Calculated properties

Compound  Space group  Theory  Cell volume V (Z = 3) [Å³]
Pd2Si  P-62m  AM05  124.1